When p-type transport in stannite-type CdCu2GeTe4 is calculated with r2SCAN+SOC (remark: The undoped crystal's own electrons and holes change the coefficient by 10 μV/K or more up to 10¹⁹ per cm³ at 300 K, up to 10²⁰ at 600 K and up to 10²⁰ at 900 K, and the second set's often at heavier doping and lower temperature too. Those values, of which some even have their sign reversed, hang on the gap, and on giving electrons and holes the same relaxation time. r2SCAN usually makes a gap too narrow. HSE06 gives these bands a gap of 0.48 eV), the thermopower at room temperature for a doping level of 1e+18 cm⁻³ is -31 μV/K, the thermopower at room temperature for a doping level of 1e+19 cm⁻³ is 95 μV/K, the thermopower at room temperature for a doping level of 1e+20 cm⁻³ is 85 μV/K and the thermopower at room temperature for a doping level of 1e+21 cm⁻³ is 33 μV/K. We ran HSE06+SOC on p-type transport in bismuth oxysulphide (Bi2O2S) (space group P-3m1) and found that its thermopower at room temperature for a doping level of 1e+18 cm⁻³ is 571 μV/K, its thermopower at room temperature for a doping level of 1e+19 cm⁻³ is 374 μV/K, its thermopower at room temperature for a doping level of 1e+20 cm⁻³ is 197 μV/K and its thermopower at room temperature for a doping level of 1e+21 cm⁻³ is 92 μV/K. When n-type conduction in CsS2Tm (space group R-3m) is calculated with r2SCAN+SOC, the thermopower at room temperature for a doping level of 1e+18 cm⁻³ is -509 μV/K, the thermopower at room temperature for a doping level of 1e+19 cm⁻³ is -313 μV/K, the thermopower at room temperature for a doping level of 1e+20 cm⁻³ is -135 μV/K and the thermopower at room temperature for a doping level of 1e+21 cm⁻³ is -35 μV/K. We ran r2SCAN+SOC on n-type conduction in ordered Cd0.5Zn0.5Se (space group Pmn21) and found that its thermopower at room temperature for a doping level of 1e+18 cm⁻³ is -223 μV/K, its thermopower at room temperature for a doping level of 1e+19 cm⁻³ is -76 μV/K and its thermopower at room temperature for a doping level of 1e+20 cm⁻³ is -21 μV/K. When p-type transport in As2BaSrZn (space group Cmc21) is calculated with r2SCAN+SOC (remark: The undoped crystal's own electrons and holes change the coefficient by 10 μV/K or more up to 10¹⁸ per cm³ at 900 K, and the second set's often at heavier doping and lower temperature too. Those values hang on the gap, and on giving electrons and holes the same relaxation time. r2SCAN usually makes a gap too narrow. HSE06 gives these bands a gap of 1.08 eV), the thermopower at room temperature for a doping level of 1e+18 cm⁻³ is 398 μV/K, the thermopower at room temperature for a doping level of 1e+19 cm⁻³ is 215 μV/K, the thermopower at room temperature for a doping level of 1e+20 cm⁻³ is 96 μV/K and the thermopower at room temperature for a doping level of 1e+21 cm⁻³ is 37 μV/K. When p-type transport in InO8RbW2 (space group P-3m1) is calculated with r2SCAN+SOC, the thermopower at room temperature for a doping level of 1e+18 cm⁻³ is 766 μV/K, the thermopower at room temperature for a doping level of 1e+19 cm⁻³ is 568 μV/K, the thermopower at room temperature for a doping level of 1e+20 cm⁻³ is 370 μV/K and the thermopower at room temperature for a doping level of 1e+21 cm⁻³ is 174 μV/K. We ran r2SCAN+SOC on n-type conduction in dialuminum triselenide (Al2Se3) (space group Cc) and found that its thermopower at room temperature for a doping level of 1e+18 cm⁻³ is -318 μV/K, its thermopower at room temperature for a doping level of 1e+19 cm⁻³ is -144 μV/K, its thermopower at room temperature for a doping level of 1e+20 cm⁻³ is -111 μV/K and its thermopower at room temperature for a doping level of 1e+21 cm⁻³ is -47 μV/K. When n-type conduction in ClMoO4Tb (space group C2/m) is calculated with r2SCAN+SOC, the thermopower at room temperature for a doping level of 1e+18 cm⁻³ is -543 μV/K, the thermopower at room temperature for a doping level of 1e+19 cm⁻³ is -346 μV/K, the thermopower at room temperature for a doping level of 1e+20 cm⁻³ is -162 μV/K and the thermopower at room temperature for a doping level of 1e+21 cm⁻³ is -41 μV/K. When p-type transport in Au2BaF12 (space group P-4m2) is calculated with HSE06+SOC, the thermopower at room temperature for a doping level of 1e+18 cm⁻³ is 697 μV/K, the thermopower at room temperature for a doping level of 1e+19 cm⁻³ is 499 μV/K, the thermopower at room temperature for a doping level of 1e+20 cm⁻³ is 305 μV/K and the thermopower at room temperature for a doping level of 1e+21 cm⁻³ is 141 μV/K. We ran HSE06+SOC on n-type conduction in AgP2S6Sc (space group P-31c) and found that its thermopower at room temperature for a doping level of 1e+18 cm⁻³ is -728 μV/K, its thermopower at room temperature for a doping level of 1e+19 cm⁻³ is -530 μV/K, its thermopower at room temperature for a doping level of 1e+20 cm⁻³ is -330 μV/K and its thermopower at room temperature for a doping level of 1e+21 cm⁻³ is -127 μV/K. We ran r2SCAN+SOC on n-type conduction in AuSbYb (space group P63mc) (remark: The undoped crystal's own electrons and holes change the coefficient by 10 μV/K or more up to 10²¹ per cm³ at 300 K, up to 10²¹ at 600 K and up to 10²¹ at 900 K, and the second set's often at heavier doping and lower temperature too. Those values hang on the overlap, and on giving electrons and holes the same relaxation time. r2SCAN can close a real gap) and found that its thermopower at room temperature for a doping level of 1e+18 cm⁻³ is -61 μV/K, its thermopower at room temperature for a doping level of 1e+19 cm⁻³ is -61 μV/K, its thermopower at room temperature for a doping level of 1e+20 cm⁻³ is -62 μV/K and its thermopower at room temperature for a doping level of 1e+21 cm⁻³ is -55 μV/K. When electrons in Ba6BiP3 (space group P21/m) is calculated with r2SCAN+SOC (remark: The undoped crystal's own electrons and holes change the coefficient by 10 μV/K or more up to 10¹⁸ per cm³ at 600 K and up to 10¹⁹ at 900 K, and the second set's often at heavier doping and lower temperature too. Those values, of which some even have their sign reversed, hang on the gap, and on giving electrons and holes the same relaxation time. r2SCAN usually makes a gap too narrow. HSE06 gives these bands a gap of 0.78 eV), the thermopower at room temperature for a doping level of 1e+18 cm⁻³ is -458 μV/K, the thermopower at room temperature for a doping level of 1e+19 cm⁻³ is -271 μV/K, the thermopower at room temperature for a doping level of 1e+20 cm⁻³ is -146 μV/K and the thermopower at room temperature for a doping level of 1e+21 cm⁻³ is -52 μV/K. We ran r2SCAN+SOC on n-type conduction in K3O8V2Y (space group P-3m1) and found that its thermopower at room temperature for a doping level of 1e+18 cm⁻³ is -619 μV/K, its thermopower at room temperature for a doping level of 1e+19 cm⁻³ is -422 μV/K, its thermopower at room temperature for a doping level of 1e+20 cm⁻³ is -234 μV/K and its thermopower at room temperature for a doping level of 1e+21 cm⁻³ is -86 μV/K. When electrons in Sr2(CN2)F2 (space group P-3m1) is calculated with HSE06+SOC, the thermopower at room temperature for a doping level of 1e+18 cm⁻³ is -434 μV/K, the thermopower at room temperature for a doping level of 1e+19 cm⁻³ is -241 μV/K, the thermopower at room temperature for a doping level of 1e+20 cm⁻³ is -85 μV/K and the thermopower at room temperature for a doping level of 1e+21 cm⁻³ is -19 μV/K. We ran HSE06+SOC on n-type conduction in AlO24P6Ta3 (space group R3) (remark: The electrons are so heavy that they may hop rather than move in bands, which the calculation assumes) and found that its thermopower at room temperature for a doping level of 1e+18 cm⁻³ is -696 μV/K, its thermopower at room temperature for a doping level of 1e+19 cm⁻³ is -498 μV/K, its thermopower at room temperature for a doping level of 1e+20 cm⁻³ is -301 μV/K and its thermopower at room temperature for a doping level of 1e+21 cm⁻³ is -112 μV/K. When n-type conduction in O3PY3 (space group C2/m) is calculated with r2SCAN+SOC, the thermopower at room temperature for a doping level of 1e+18 cm⁻³ is -642 μV/K, the thermopower at room temperature for a doping level of 1e+19 cm⁻³ is -445 μV/K, the thermopower at room temperature for a doping level of 1e+20 cm⁻³ is -254 μV/K and the thermopower at room temperature for a doping level of 1e+21 cm⁻³ is -107 μV/K. We ran r2SCAN+SOC on holes in Ba2Y2O5 (space group P4/mmm) and found that its thermopower at room temperature for a doping level of 1e+18 cm⁻³ is 591 μV/K, its thermopower at room temperature for a doping level of 1e+19 cm⁻³ is 393 μV/K, its thermopower at room temperature for a doping level of 1e+20 cm⁻³ is 197 μV/K and its thermopower at room temperature for a doping level of 1e+21 cm⁻³ is 82 μV/K. We ran r2SCAN+SOC on p-type transport in Ca3H2O10Si3 (space group P-1) (remark: The holes are so heavy that they may hop rather than move in bands, which the calculation assumes) and found that its thermopower at room temperature for a doping level of 1e+18 cm⁻³ is 683 μV/K, its thermopower at room temperature for a doping level of 1e+19 cm⁻³ is 485 μV/K, its thermopower at room temperature for a doping level of 1e+20 cm⁻³ is 286 μV/K and its thermopower at room temperature for a doping level of 1e+21 cm⁻³ is 85 μV/K. We ran r2SCAN+SOC on n-type conduction in Cl3CsLi2 (space group Pbcn) and found that its thermopower at room temperature for a doping level of 1e+18 cm⁻³ is -383 μV/K, its thermopower at room temperature for a doping level of 1e+19 cm⁻³ is -194 μV/K and its thermopower at room temperature for a doping level of 1e+20 cm⁻³ is -59 μV/K. We ran r2SCAN+SOC on holes in TlAlF4 (space group I4/mcm) and found that its thermopower at room temperature for a doping level of 1e+18 cm⁻³ is 672 μV/K, its thermopower at room temperature for a doping level of 1e+19 cm⁻³ is 474 μV/K, its thermopower at room temperature for a doping level of 1e+20 cm⁻³ is 280 μV/K and its thermopower at room temperature for a doping level of 1e+21 cm⁻³ is 107 μV/K. We ran r2SCAN+SOC on n-type conduction in Cu2MgSnTe4 (space group I-4) (remark: The undoped crystal's own electrons and holes change the coefficient by 10 μV/K or more up to 10¹⁹ per cm³ at 300 K, up to 10¹⁹ at 600 K and up to 10²⁰ at 900 K, and the second set's often at heavier doping and lower temperature too. Those values hang on the gap, and on giving electrons and holes the same relaxation time. r2SCAN usually makes a gap too narrow. HSE06 gives these bands a gap of 0.54 eV) and found that its thermopower at room temperature for a doping level of 1e+18 cm⁻³ is -137 μV/K, its thermopower at room temperature for a doping level of 1e+19 cm⁻³ is -185 μV/K, its thermopower at room temperature for a doping level of 1e+20 cm⁻³ is -66 μV/K and its thermopower at room temperature for a doping level of 1e+21 cm⁻³ is -33 μV/K. We ran HSE06+SOC on holes in Na3RhCl6 (space group P-31c) (remark: The holes are so heavy that they may hop rather than move in bands, which the calculation assumes) and found that its thermopower at room temperature for a doping level of 1e+18 cm⁻³ is 773 μV/K, its thermopower at room temperature for a doping level of 1e+19 cm⁻³ is 575 μV/K, its thermopower at room temperature for a doping level of 1e+20 cm⁻³ is 376 μV/K and its thermopower at room temperature for a doping level of 1e+21 cm⁻³ is 174 μV/K. We ran HSE06+SOC on p-type transport in Bi6O16P2Ti (space group C2) and found that its thermopower at room temperature for a doping level of 1e+18 cm⁻³ is 736 μV/K, its thermopower at room temperature for a doping level of 1e+19 cm⁻³ is 538 μV/K, its thermopower at room temperature for a doping level of 1e+20 cm⁻³ is 340 μV/K and its thermopower at room temperature for a doping level of 1e+21 cm⁻³ is 147 μV/K. When holes in RbAuBr4 (space group P21/c) is calculated with r2SCAN+SOC (remark: The undoped crystal's own electrons and holes change the coefficient by 10 μV/K or more up to 10¹⁸ per cm³ at 900 K, and the second set's often at heavier doping and lower temperature too. Those values hang on the gap, and on giving electrons and holes the same relaxation time. r2SCAN usually makes a gap too narrow; The holes are so heavy that they may hop rather than move in bands, which the calculation assumes), the thermopower at room temperature for a doping level of 1e+18 cm⁻³ is 744 μV/K, the thermopower at room temperature for a doping level of 1e+19 cm⁻³ is 546 μV/K, the thermopower at room temperature for a doping level of 1e+20 cm⁻³ is 348 μV/K and the thermopower at room temperature for a doping level of 1e+21 cm⁻³ is 154 μV/K.